{"compound": "Hf4Fe3Ir", "space_group": "Pmmm", "method": "r²SCAN", "free-carrier plasma frequency [eV]": 3.63, "root mean square (RMS) electron velocity on the Fermi surface [×10⁵ m/s]": 4.35, "interconnect figure of merit ρλ [×10⁻¹⁶ Ω m²]": 17.2, "smallest principal plasma frequency [eV]": 3.21, "max. plasma freq. [eV]": 4.29, "ρλ product along the best axis [×10⁻¹⁶ Ω m²]": 12.3}
{"compound": "VBSe3", "space_group": "R-3", "method": "r²SCAN+rVV10", "free-carrier plasma frequency [eV]": 1.76, "root mean square (RMS) electron velocity on the Fermi surface [×10⁵ m/s]": 2.16, "interconnect figure of merit ρλ [×10⁻¹⁶ Ω m²]": 42.1, "smallest principal plasma frequency [eV]": 1.51, "max. plasma freq. [eV]": 2.16, "ρλ product along the best axis [×10⁻¹⁶ Ω m²]": 39.3}
{"compound": "cubic Sc6Ir7Ga16", "space_group": "Fm-3m", "method": "r²SCAN", "free-carrier plasma frequency [eV]": 2.21, "root mean square (RMS) electron velocity on the Fermi surface [×10⁵ m/s]": 2.42, "interconnect figure of merit ρλ [×10⁻¹⁶ Ω m²]": 26.1}
{"compound": "monoclinic Ba8Pd2PtAu", "space_group": "P2/m", "method": "r²SCAN", "free-carrier plasma frequency [eV]": 1.83, "root mean square (RMS) electron velocity on the Fermi surface [×10⁵ m/s]": 3.68, "interconnect figure of merit ρλ [×10⁻¹⁶ Ω m²]": 57.2, "smallest principal plasma frequency [eV]": 1.73, "max. plasma freq. [eV]": 1.93, "ρλ product along the best axis [×10⁻¹⁶ Ω m²]": 53.7}
{"compound": "orthorhombic Nb14IrPt", "space_group": "Cmmm", "method": "r²SCAN", "free-carrier plasma frequency [eV]": 5.14, "root mean square (RMS) electron velocity on the Fermi surface [×10⁵ m/s]": 4.67, "interconnect figure of merit ρλ [×10⁻¹⁶ Ω m²]": 9.52, "smallest principal plasma frequency [eV]": 4.55, "max. plasma freq. [eV]": 5.78, "ρλ product along the best axis [×10⁻¹⁶ Ω m²]": 7.75}
{"compound": "hexagonal MnCo5Ge3", "space_group": "P63/mcm", "method": "r²SCAN", "free-carrier plasma frequency [eV]": 1.99, "root mean square (RMS) electron velocity on the Fermi surface [×10⁵ m/s]": 2.22, "interconnect figure of merit ρλ [×10⁻¹⁶ Ω m²]": 30.4, "smallest principal plasma frequency [eV]": 1.67, "max. plasma freq. [eV]": 2.52, "ρλ product along the best axis [×10⁻¹⁶ Ω m²]": 18.5}
{"compound": "monoclinic Ag2Au5Al3", "space_group": "C2/c", "method": "r²SCAN", "free-carrier plasma frequency [eV]": 4.96, "root mean square (RMS) electron velocity on the Fermi surface [×10⁵ m/s]": 8.31, "interconnect figure of merit ρλ [×10⁻¹⁶ Ω m²]": 18.1, "smallest principal plasma frequency [eV]": 4.71, "max. plasma freq. [eV]": 5.20, "ρλ product along the best axis [×10⁻¹⁶ Ω m²]": 17.4}
{"compound": "monoclinic ordered Ba0.5Sr2.5Bi2", "space_group": "C2/m", "method": "r²SCAN+rVV10", "free-carrier plasma frequency [eV]": 0.33, "root mean square (RMS) electron velocity on the Fermi surface [×10⁵ m/s]": 2.76, "smallest principal plasma frequency [eV]": 0.20, "max. plasma freq. [eV]": 0.48, "ρλ product along the best axis [×10⁻¹⁶ Ω m²]": 763}
{"compound": "tetragonal CaPd2Ge2", "space_group": "P4/nmm", "method": "r²SCAN", "free-carrier plasma frequency [eV]": 5.31, "root mean square (RMS) electron velocity on the Fermi surface [×10⁵ m/s]": 6.82, "interconnect figure of merit ρλ [×10⁻¹⁶ Ω m²]": 12.2, "smallest principal plasma frequency [eV]": 3.46, "max. plasma freq. [eV]": 6.03, "ρλ product along the best axis [×10⁻¹⁶ Ω m²]": 9.19}
{"compound": "orthorhombic Sc4SnSbO", "space_group": "Cmcm", "method": "r²SCAN", "free-carrier plasma frequency [eV]": 2.44, "root mean square (RMS) electron velocity on the Fermi surface [×10⁵ m/s]": 2.79, "interconnect figure of merit ρλ [×10⁻¹⁶ Ω m²]": 25.0, "smallest principal plasma frequency [eV]": 2.01, "max. plasma freq. [eV]": 2.64, "ρλ product along the best axis [×10⁻¹⁶ Ω m²]": 21.7}
{"compound": "Co2MnSi", "space_group": "P4/mmm", "method": "r²SCAN", "free-carrier plasma frequency [eV]": 3.90, "root mean square (RMS) electron velocity on the Fermi surface [×10⁵ m/s]": 4.54, "interconnect figure of merit ρλ [×10⁻¹⁶ Ω m²]": 15.9, "smallest principal plasma frequency [eV]": 3.86, "max. plasma freq. [eV]": 3.91, "ρλ product along the best axis [×10⁻¹⁶ Ω m²]": 15.8}
{"compound": "orthorhombic HfZr2In3", "space_group": "Cmmm", "method": "r²SCAN", "free-carrier plasma frequency [eV]": 4.73, "root mean square (RMS) electron velocity on the Fermi surface [×10⁵ m/s]": 5.74, "interconnect figure of merit ρλ [×10⁻¹⁶ Ω m²]": 13.1, "smallest principal plasma frequency [eV]": 4.16, "max. plasma freq. [eV]": 5.04, "ρλ product along the best axis [×10⁻¹⁶ Ω m²]": 11.5}
{"compound": "orthorhombic SnP2", "space_group": "Cmmm", "method": "r²SCAN", "free-carrier plasma frequency [eV]": 5.44, "root mean square (RMS) electron velocity on the Fermi surface [×10⁵ m/s]": 8.64, "interconnect figure of merit ρλ [×10⁻¹⁶ Ω m²]": 15.3, "smallest principal plasma frequency [eV]": 5.00, "max. plasma freq. [eV]": 5.70, "ρλ product along the best axis [×10⁻¹⁶ Ω m²]": 13.6}
{"compound": "monoclinic Y6As3PS2", "space_group": "C2/m", "method": "r²SCAN", "free-carrier plasma frequency [eV]": 4.25, "root mean square (RMS) electron velocity on the Fermi surface [×10⁵ m/s]": 8.09, "interconnect figure of merit ρλ [×10⁻¹⁶ Ω m²]": 22.6, "smallest principal plasma frequency [eV]": 4.23, "max. plasma freq. [eV]": 4.28, "ρλ product along the best axis [×10⁻¹⁶ Ω m²]": 21.6}
{"compound": "CuScTiS4", "space_group": "Imma", "method": "r²SCAN", "free-carrier plasma frequency [eV]": 0.40, "root mean square (RMS) electron velocity on the Fermi surface [×10⁵ m/s]": 2.26, "interconnect figure of merit ρλ [×10⁻¹⁶ Ω m²]": 731, "smallest principal plasma frequency [eV]": 0.35, "max. plasma freq. [eV]": 0.48, "ρλ product along the best axis [×10⁻¹⁶ Ω m²]": 563}
{"compound": "CaCu3Co4O12", "space_group": "Im-3", "method": "r²SCAN+U", "free-carrier plasma frequency [eV]": 1.36, "root mean square (RMS) electron velocity on the Fermi surface [×10⁵ m/s]": 1.26, "interconnect figure of merit ρλ [×10⁻¹⁶ Ω m²]": 35.5, "current spin polarisation P [%]": -37}
{"compound": "Fe7Ga3", "space_group": "C2/m", "method": "r²SCAN", "free-carrier plasma frequency [eV]": 4.53, "root mean square (RMS) electron velocity on the Fermi surface [×10⁵ m/s]": 4.84, "interconnect figure of merit ρλ [×10⁻¹⁶ Ω m²]": 14.2, "smallest principal plasma frequency [eV]": 4.28, "max. plasma freq. [eV]": 4.84, "ρλ product along the best axis [×10⁻¹⁶ Ω m²]": 13.3}
{"compound": "monoclinic Y4PdPt5", "space_group": "C2/m", "method": "r²SCAN", "free-carrier plasma frequency [eV]": 3.39, "root mean square (RMS) electron velocity on the Fermi surface [×10⁵ m/s]": 4.29, "interconnect figure of merit ρλ [×10⁻¹⁶ Ω m²]": 19.8, "smallest principal plasma frequency [eV]": 2.98, "max. plasma freq. [eV]": 3.61, "ρλ product along the best axis [×10⁻¹⁶ Ω m²]": 18.3}
{"compound": "rhombohedral Sr4Ag2Zn", "space_group": "R-3m", "method": "r²SCAN", "free-carrier plasma frequency [eV]": 3.20, "root mean square (RMS) electron velocity on the Fermi surface [×10⁵ m/s]": 4.05, "interconnect figure of merit ρλ [×10⁻¹⁶ Ω m²]": 21.1, "smallest principal plasma frequency [eV]": 3.20, "max. plasma freq. [eV]": 3.21, "ρλ product along the best axis [×10⁻¹⁶ Ω m²]": 20.7}
{"compound": "orthorhombic ScHfNi", "space_group": "Pnma", "method": "r²SCAN", "free-carrier plasma frequency [eV]": 2.30, "root mean square (RMS) electron velocity on the Fermi surface [×10⁵ m/s]": 2.66, "interconnect figure of merit ρλ [×10⁻¹⁶ Ω m²]": 27.6, "smallest principal plasma frequency [eV]": 2.10, "max. plasma freq. [eV]": 2.46, "ρλ product along the best axis [×10⁻¹⁶ Ω m²]": 22.6}
{"compound": "orthorhombic BaPt2Si2", "space_group": "Fddd", "method": "r²SCAN", "free-carrier plasma frequency [eV]": 3.78, "root mean square (RMS) electron velocity on the Fermi surface [×10⁵ m/s]": 5.05, "interconnect figure of merit ρλ [×10⁻¹⁶ Ω m²]": 18.7, "smallest principal plasma frequency [eV]": 3.21, "max. plasma freq. [eV]": 4.30, "ρλ product along the best axis [×10⁻¹⁶ Ω m²]": 16.0}
{"compound": "orthorhombic RuIrZn6", "space_group": "Pmm2", "method": "r²SCAN", "free-carrier plasma frequency [eV]": 3.73, "root mean square (RMS) electron velocity on the Fermi surface [×10⁵ m/s]": 4.99, "interconnect figure of merit ρλ [×10⁻¹⁶ Ω m²]": 18.8, "smallest principal plasma frequency [eV]": 2.99, "max. plasma freq. [eV]": 4.39, "ρλ product along the best axis [×10⁻¹⁶ Ω m²]": 15.1}
{"compound": "HfPtAg", "space_group": "P4/nmm", "method": "r²SCAN", "free-carrier plasma frequency [eV]": 4.44, "root mean square (RMS) electron velocity on the Fermi surface [×10⁵ m/s]": 6.94, "interconnect figure of merit ρλ [×10⁻¹⁶ Ω m²]": 17.8, "smallest principal plasma frequency [eV]": 3.65, "max. plasma freq. [eV]": 4.79, "ρλ product along the best axis [×10⁻¹⁶ Ω m²]": 15.1}
{"compound": "monoclinic Sr2Pt2Ag", "space_group": "C2/c", "method": "r²SCAN", "free-carrier plasma frequency [eV]": 3.29, "root mean square (RMS) electron velocity on the Fermi surface [×10⁵ m/s]": 5.66, "interconnect figure of merit ρλ [×10⁻¹⁶ Ω m²]": 27.2, "smallest principal plasma frequency [eV]": 2.65, "max. plasma freq. [eV]": 3.82, "ρλ product along the best axis [×10⁻¹⁶ Ω m²]": 22.2}